First-principles data

ScAg3Zn8 in P3m1 by DFT (r2SCAN) => 11 component of the elastic stiffness tensor in Voigt notation 165 GPa, 12 component of the elastic stiffness tensor in Voigt notation 73.9 GPa, 13 component of the elastic stiffness tensor in Voigt notation 58.7 GPa, 33 component of the elastic stiffness tensor in Voigt notation 160 GPa, 44 component of the elastic stiffness tensor in Voigt notation 22.7 GPa, 14 component of the elastic stiffness tensor in Voigt notation 5.5 GPa